| Compound | Symmetry | Functional | Result |
|---|---|---|---|
| orthorhombic NbNiRuCu | Pmmm | DFT-r2SCAN | elastic constant (C11) 328 GPa; elastic constant (C12) 222 GPa; elastic constant (C13) 172 GPa; elastic constant (C22) 330 GPa; elastic constant (C23) 154 GPa; elastic constant (C33) 322 GPa |
| MgHgSe2 | Cm | r2SCAN+rVV10 and r2SCAN | elastic constant (C44) 19.3 GPa; elastic constant (C55) 15.5 GPa; elastic constant (C66) 10.9 GPa; elastic constant (C15) 2.3 GPa; elastic constant (C25) 5.4 GPa; elastic constant (C35) -7.8 GPa |
| monoclinic SrHfSiO5 | C2/c | DFT-r2SCAN | elastic constant (C44) 33.5 GPa; elastic constant (C55) 91.3 GPa; elastic constant (C66) 58.4 GPa; elastic constant (C15) 50.3 GPa; elastic constant (C25) 5.6 GPa; elastic constant (C35) -20.2 GPa |
| monoclinic CH4N6 | P2_1/c | r2SCAN+rVV10 | elastic constant (C44) 14.6 GPa; elastic constant (C55) 7.2 GPa; elastic constant (C66) 1.5 GPa; elastic constant (C15) -1.9 GPa; elastic constant (C25) 3.1 GPa; elastic constant (C35) 11.2 GPa |
| monoclinic La2PtZn | P2_1/m | DFT-r2SCAN | elastic constant (C44) 19.7 GPa; elastic constant (C55) 6.3 GPa; elastic constant (C66) 26.9 GPa; elastic constant (C15) 1.0 GPa; elastic constant (C25) -1.0 GPa; elastic constant (C35) -6.4 GPa |
| C7H5Cl2NO | Cc | r2SCAN+rVV10 | elastic constant (C46) 4.1 GPa |
| monoclinic C4H4BrN2O3Rb | P2_1/c | r2SCAN+rVV10 | elastic constant (C44) 7.0 GPa; elastic constant (C55) 7.6 GPa; elastic constant (C66) 14.7 GPa; elastic constant (C15) -5.3 GPa; elastic constant (C25) -1.9 GPa; elastic constant (C35) 0.3 GPa |
| hexagonal SnNbTe2 | P-6m2 | r2SCAN+rVV10 | elastic constant (C11) 95.7 GPa; elastic constant (C12) 26.2 GPa; elastic constant (C13) 23.0 GPa; elastic constant (C33) 146 GPa; elastic constant (C44) 5.4 GPa |
| tetragonal Ba3V2O7 | I4/mmm | r2SCAN+U | elastic constant (C11) 215 GPa; elastic constant (C12) 77.1 GPa; elastic constant (C13) 67.8 GPa; elastic constant (C33) 193 GPa; elastic constant (C44) 41.5 GPa; elastic constant (C66) 100 GPa |
| orthorhombic Mg7Sn2Bi2 | Cmmm | DFT-r2SCAN | elastic constant (C11) 64.2 GPa; elastic constant (C12) 8.1 GPa; elastic constant (C13) 12.9 GPa; elastic constant (C22) 89.7 GPa; elastic constant (C23) 31.6 GPa; elastic constant (C33) 59.5 GPa |
| orthorhombic Sc3Ag2Al | Cmmm | DFT-r2SCAN | elastic constant (C44) 53.6 GPa; elastic constant (C55) 64.9 GPa; elastic constant (C66) 15.9 GPa |
| Mg6Pd5Cu | Immm | DFT-r2SCAN | elastic constant (C44) 60.4 GPa; elastic constant (C55) 7.6 GPa; elastic constant (C66) 60.1 GPa |
| Zr2IrIn | P4/mmm | DFT-r2SCAN | elastic constant (C11) 237 GPa; elastic constant (C12) 87.9 GPa; elastic constant (C13) 78.0 GPa; elastic constant (C33) 205 GPa; elastic constant (C44) 69.4 GPa; elastic constant (C66) 55.3 GPa |
| triclinic Nb3MoMn8 | P1 | DFT-r2SCAN | elastic constant (C45) -0.9 GPa; elastic constant (C46) -2.9 GPa; elastic constant (C56) -2.0 GPa |
| monoclinic La2TeO5 | P2_1/c | DFT-r2SCAN | elastic constant (C44) 42.9 GPa; elastic constant (C55) 50.3 GPa; elastic constant (C66) 40.2 GPa; elastic constant (C15) 13.2 GPa; elastic constant (C25) 9.4 GPa; elastic constant (C35) 17.0 GPa |
| Ca5ScMg6 | Immm | DFT-r2SCAN | elastic constant (C11) 62.4 GPa; elastic constant (C12) 24.1 GPa; elastic constant (C13) 1.5 GPa; elastic constant (C22) 42.1 GPa; elastic constant (C23) 23.0 GPa; elastic constant (C33) 63.1 GPa |
| orthorhombic La2CuTiS5 | Cmc2_1 | DFT-r2SCAN | elastic constant (C11) 162 GPa; elastic constant (C12) 48.8 GPa; elastic constant (C13) 58.8 GPa; elastic constant (C22) 118 GPa; elastic constant (C23) 51.1 GPa; elastic constant (C33) 128 GPa |
| tetragonal CaLaPt | P4/mmm | DFT-r2SCAN | elastic constant (C11) 90.3 GPa; elastic constant (C12) 51.9 GPa; elastic constant (C13) 23.0 GPa; elastic constant (C33) 86.6 GPa; elastic constant (C44) 13.4 GPa; elastic constant (C66) 29.6 GPa |
| HfZrO4 | P2_1 | DFT-r2SCAN | elastic constant (C46) -1.6 GPa |
| monoclinic PdPt3B2 | Pm | DFT-r2SCAN | elastic constant (C46) 1.1 GPa |
| monoclinic K2CaP2O7 | P2_1/c | DFT-r2SCAN | elastic constant (C46) -5.4 GPa |
| tetragonal Ca2ScRh4As3 | P-4m2 | DFT-r2SCAN | elastic constant (C11) 174 GPa; elastic constant (C12) 92.7 GPa; elastic constant (C13) 102 GPa; elastic constant (C33) 199 GPa; elastic constant (C44) 39.3 GPa; elastic constant (C66) 75.4 GPa |
| monoclinic Ba6IrN | C2/m | r2SCAN+rVV10 | elastic constant (C11) 36.1 GPa; elastic constant (C12) 7.0 GPa; elastic constant (C13) 14.9 GPa; elastic constant (C22) 18.0 GPa; elastic constant (C23) 5.4 GPa; elastic constant (C33) 36.3 GPa |
| monoclinic LaCuSnSe3 | P2_1/m | r2SCAN+rVV10 | elastic constant (C44) 20.1 GPa; elastic constant (C55) 9.4 GPa; elastic constant (C66) 44.2 GPa; elastic constant (C15) -9.8 GPa; elastic constant (C25) -5.8 GPa; elastic constant (C35) -14.4 GPa |
| orthorhombic SrBi3CuS6 | Pmc2_1 | DFT-r2SCAN | elastic constant (C11) 104 GPa; elastic constant (C12) 31.3 GPa; elastic constant (C13) 23.7 GPa; elastic constant (C22) 68.3 GPa; elastic constant (C23) 27.5 GPa; elastic constant (C33) 48.8 GPa |
| orthorhombic SrLa2O4 | Cmcm | DFT-r2SCAN | elastic constant (C44) 52.3 GPa; elastic constant (C55) 3.4 GPa; elastic constant (C66) 27.0 GPa |
| triclinic C16H12Cl2CoN8 | P-1 | r2SCAN+rVV10 | elastic constant (C11) 26.7 GPa; elastic constant (C12) 13.4 GPa; elastic constant (C13) 12.7 GPa; elastic constant (C22) 50.4 GPa; elastic constant (C23) 8.3 GPa; elastic constant (C33) 41.0 GPa |
| tetragonal Ba2In3Al4Sn | P-4m2 | DFT-r2SCAN | elastic constant (C11) 70.7 GPa; elastic constant (C12) 40.3 GPa; elastic constant (C13) 28.7 GPa; elastic constant (C33) 91.0 GPa; elastic constant (C44) 36.7 GPa; elastic constant (C66) 27.6 GPa |
| monoclinic Ag4ZnPd3O8 | C2/m | DFT-r2SCAN | elastic constant (C55) 9.7 GPa; elastic constant (C66) 34.7 GPa |
| o-MgB12C2 | - | DFT-r2SCAN | elastic constant (C44) 179 GPa; elastic constant (C55) 291 GPa; elastic constant (C66) 187 GPa |
| monoclinic VMoO2 | Pc | r2SCAN+U | elastic constant (C46) -16.3 GPa |
| monoclinic Cr2HfS4 | C2/m | DFT-r2SCAN | elastic constant (C11) 135 GPa; elastic constant (C12) 52.6 GPa; elastic constant (C13) 50.9 GPa; elastic constant (C22) 133 GPa; elastic constant (C23) 30.7 GPa; elastic constant (C33) 138 GPa |